r²SCAN+rVV10 run on Cs2GeTe4 in Pnma, No. 62 finished: V/N = 40 Å3/atom